NbMoCN (P-3m1), 2 + 2 superlattice; PET-OMat-S (machine-learned potential); shear modulus (Hill average) 202.3 GPa; Young's modulus (Hill average) 501.0 GPa; highest zone-centre vibration of the computed cell 698.9 cm⁻¹; Poisson's ratio (Hill average) 0.238; longitudinal speed of sound in a polycrystal 8.462 km/s; transverse speed of sound in a polycrystal 4.961 km/s
MnNpBr5 (C2/c); HSE06; calculated band gap 3.48 eV
chalcopyrite CuAlS<sub>2</sub> (110) surface (I-42d); the study of adsorption in HSE06 (starting from r2SCAN's structures); adsorption energy of H by HSE06 0.89 eV
Ge<sub>4</sub>Te<sub>4</sub>SSe<sub>3</sub> (Cm); rVV10; energy of formation -0.06 eV per atom
Nb<sub>3</sub>S<sub>5</sub> (P1), holes; HSE06+SOC; Seebeck coefficient at 300 K (doping 1e+18 per cm³) 20 μV/K; Seebeck coefficient at 300 K (doping 1e+19 per cm³) 25 μV/K; Seebeck coefficient at 300 K (doping 1e+20 per cm³) 45 μV/K; Seebeck coefficient at 300 K (doping 1e+21 per cm³) 19 μV/K
ordered In<sub>0.5</sub>Al<sub>0.5</sub>P (P-4m2), bands: hse06, direction: fastest, kelvin: 600, field: 100, length: 50, screening: 0.0141; ensemble Monte Carlo (on r2SCAN's valleys corrected by HSE06, with an input set by hand) (remark: with an input chosen by hand); electron mobility along the field by Monte Carlo at 600 K 170 cm²/(V s)
Ag<sub>2</sub>SO<sub>4</sub> (I-42m); r2SCAN (remark: signs depend on the cell's orientation); second-harmonic coefficient (d14) 0.54 pm/V
pyrochlore Y<sub>2</sub>V<sub>2</sub>O<sub>7</sub>, neutral Vac<sub>V</sub> defect, in the vanadium-rich limit; r2SCAN+U; change of net moment -5 μB
Ru<sub>4</sub>RhPt<sub>3</sub> (110) surface (P4mm), thickness t = 3.8 Å; PBEsol; density of states within about 0.2 eV of the Fermi level 1.573 states/eV per atom
Ba2Lu2O5 (Ima2), holes; HSE06+SOC; Seebeck coefficient at 600 K (doping 1e+18 per cm³) 624 μV/K; Seebeck coefficient at 600 K (doping 1e+19 per cm³) 426 μV/K; Seebeck coefficient at 600 K (doping 1e+20 per cm³) 234 μV/K; Seebeck coefficient at 600 K (doping 1e+21 per cm³) 92 μV/K
CuBe<sub>2</sub>GaSe<sub>4</sub> (I-42m); r2SCAN; mean longitudinal polar phonon 45 meV
CdZnTe2 (Cm), Cd vacancy, site 2a at 0.24 0 0.91, in the growth that favours it most; r2SCAN+rVV10 with HSE06 band edges (remark: further charges may be stable); formation energy with Fermi level at valence band top (charge +3) 2.22 eV; formation energy with Fermi level at valence band top (charge +2) 1.80 eV; formation energy with Fermi level at valence band top (charge 0) 1.59 eV; formation energy with Fermi level at valence band top (charge -1) 1.74 eV; formation energy with Fermi level at valence band top (charge -2) 2.47 eV
Sc2OSe2 (Ibam); r2SCAN; shear modulus 42.4 GPa; Young's modulus 111 GPa; Poisson ratio 0.31; density 4.82 g/cm³; hydrostatic bulk modulus 96.1 GPa; universal anisotropy index 0.48
SrSb<sub>2</sub>F<sub>12</sub> (P-4m2); G0W0@r2SCAN; calculated band gap by G0W0 10.48 eV
Gd<sub>2</sub>OSe<sub>2</sub> (Pnma); r2SCAN; distance to the next valence band of its spin 0.13 eV
TiCoRhAl (F-43m); r2SCAN+SOC; magnetic anisotropy constant -0.49 MJ/m³; magnetic anisotropy energy -0.16 meV per magnetic atom
Bi<sub>2</sub>S<sub>2</sub>Se (R3m); GW (G0W0@r2SCAN); calculated smallest direct gap 0.887 eV
Ti<sub>2</sub>Ir<sub>5</sub>Si (Pbam); r2SCAN; interband ε2 (0.5 eV) 26; interband ε2 (0.75 eV) 26; interband ε2 (1 eV) 25; interband ε2 (1.25 eV) 23; interband ε2 (1.5 eV) 27; interband ε2 (2 eV) 29
Ta<sub>2</sub>CTe<sub>2</sub> (R-3m), using the Ta<sub>2</sub>CSe<sub>2</sub> cell parameters; r2SCAN+D3(BJ); density of states within about 0.2 eV of the Fermi level 0.177 states/eV per atom
C6H11N3 (C2/c), N vacancy, site 8f at 0.22 0.03 0.06, in equilibrium with the phases into which the crystal would decompose; r2SCAN+rVV10 with HSE06 band edges; formation energy with Fermi level in mid gap 1.48 eV
ordered MnI<sub>2.5</sub>Cl<sub>0.5</sub> (Pm); r2SCAN+U+rVV10; states at Fermi level with spin-orbit coupling 0.31 per eV per atom
Sr<sub>2</sub>NbN<sub>3</sub> (C2/c), V<sub>N</sub> defect, 8f site at (0.17, 0.34, 0.37); HSE06 (remark: further charges may be stable); transition level above valence band (+2/+1) 1.05 eV; transition level below conduction band (+2/+1) 2.31 eV; transition level above valence band (+1/0) 2.52 eV; transition level below conduction band (+1/0) 0.84 eV; transition level above valence band (0/-1) 3.05 eV; transition level below conduction band (0/-1) 0.31 eV
Cr<sub>3</sub>Si<sub>4</sub> (I4/mmm); PET-OMat-S (machine-learned potential); lowest optical phonon at the zone centre (negative if imaginary) 185.1 cm⁻¹
LaYS<sub>3</sub> (P2<sub>1</sub>/m), 300 K; r2SCAN; frequency below which heat is carried (50%) 47 cm-1; frequency below which heat is carried (90%) 131 cm-1
Ag2BiAlS4 (Pmn21); r2SCAN; powder d 17.7 pm/V; largest d with pump and harmonic polarised alike 26.4 pm/V; Miller ratio 0.086 pm/V
MgCdSeS (P3m1); r2SCAN+rVV10; net moment 0.00 μB per atom
CaRh<sub>2</sub>B<sub>2</sub>N (I4/mmm); r2SCAN; shear modulus 71.9 GPa; Young's modulus 192 GPa; Poisson ratio 0.34; density 6.47 g/cm³; hydrostatic bulk modulus 196 GPa; universal anisotropy index 1.0
Sc<sub>2</sub>TeS<sub>2</sub> (Immm); r2SCAN+rVV10; elastic constant (C11) 109 GPa; elastic constant (C12) 30.7 GPa; elastic constant (C13) 31.2 GPa; elastic constant (C22) 161 GPa; elastic constant (C23) 30.6 GPa; elastic constant (C33) 76.2 GPa
SrHf(PO4)2 (C2/c); r2SCAN; nearest neighbours (P–O) 1.51 Å; nearest neighbours (Hf–O) 2.01 Å; nearest neighbours (Sr–O) 2.65 Å
NbRh<sub>3</sub>Sn<sub>2</sub> (Imma); r2SCAN; field gradient Vzz (Nb) -1.41 ×10²¹ V/m²; field gradient's asymmetry (Nb) 0.19; quadrupole coupling size (Nb) 10.9 MHz; highest NQR line (Nb) 1.81 MHz
Y<sub>4</sub>Te<sub>3</sub>S<sub>4</sub> (C2/m), conduction electrons; HSE06+SOC; Seebeck coefficient at 900 K (doping 1e+18 per cm³) -706 μV/K; Seebeck coefficient at 900 K (doping 1e+19 per cm³) -508 μV/K; Seebeck coefficient at 900 K (doping 1e+20 per cm³) -311 μV/K; Seebeck coefficient at 900 K (doping 1e+21 per cm³) -113 μV/K
HgP (R-3m); HSE06; calculated least direct gap 0.87 eV; calculated band gap with spin-orbit coupling 0.06 eV; calculated least direct gap with spin-orbit coupling 0.78 eV